crystal	space group	theory	result
Zr2TlN	P63/mmc	r²SCAN	conventional cell volume (Z = 2) 141.5 Å³; volume per atom 17.69 Å³
hexagonal ScOsGe	P-62m	r²SCAN	unit cell volume (9 atoms) 144.5 Å³
cubic aluminium arsenate	F-43m	r²SCAN	cell volume 476.5 Å³; number of atoms in the cell 24
orthorhombic V5Cr	Cmmm	PET-OMat-S (machine-learned potential)	unit cell volume (Z = 2) 157.0 Å³; volume per atom 13.08 Å³
monoclinic Ga2Al2SiO8	C2/m	SevenNet-0 (machine-learned potential)	volume of the unit cell 265.6 Å³; number of formula units Z 2
cubic RuSn	Pm-3m	r²SCAN	cell volume (Z = 1) 32.97 Å³
pyrochlore Lu2V2O7	-	r²SCAN	volume of the unit cell 970.0 Å³; number of formula units Z 8
tetragonal Sr2PtZnN	P4/mmm	LDA	unit-cell volume 105.4 Å³; number of formula units Z 1
monoclinic PdCu3Zn6	P2_1/m	r²SCAN	volume of the conventional unit cell 261.0 Å³; number of atoms in the cell 20; volume per atom 13.05 Å³
tetragonal Rb2MnClF4	P4/mmm	HSE06	cell volume 204.2 Å³; number of atoms in the cell 8
tetragonal NaCu2AcF8	I422	r2SCAN+U	unit cell volume 333.6 Å³; number of formula units Z 2
Cd2ZnSTe2	Imm2	Stillinger-Weber (force field)	volume of the conventional unit cell (12 atoms) 345.2 Å³
monoclinic Ag2CuZnF6	P2_1/c	r²SCAN	unit cell volume (Z = 2) 248.8 Å³; volume per atom 12.44 Å³
KBiS2	P4/mmm	GGA-PBEsol	conventional cell volume (4 atoms) 99.78 Å³
trigonal sodium barium orthovanadate	P3	r2SCANh	cell volume 211.5 Å³; number of atoms in the cell 14; volume per atom 15.11 Å³
monoclinic KTl2ReCl8	P2/m	r2SCAN+rVV10	cell volume V (12 atoms) 344.2 Å³
orthorhombic ordered HgS0.25Te0.75	Amm2	HISS+SOC	unit cell volume (16 atoms) 510.5 Å³; volume per atom 31.91 Å³
tetragonal ScIrSi3	I4mm	r²SCAN	volume of the conventional unit cell 162.3 Å³; number of formula units Z 2
Li3SrGeN2	P21/m	r2SCAN+rVV10	unit cell volume (14 atoms) 181.4 Å³; volume per atom 12.96 Å³
BaGeSi	R3m	PET-OMAD-S (machine-learned potential)	unit cell volume (hexagonal axes, 9 atoms) 247.5 Å³
rhombohedral ZrCrN2	R-3m	GGA-PBEsol	unit-cell volume (hexagonal axes, 12 atoms) 120.4 Å³
CrB-type yttrium monosilicide	-	GGA-PBEsol	unit-cell volume (8 atoms) 168.3 Å³
ZnBr3	C2	GAM	cell volume 565.9 Å³; number of formula units Z 4
monoclinic In6TeSe2S3	Cm	PBE+D3(BJ)	unit cell volume 691.3 Å³; number of atoms in the cell 24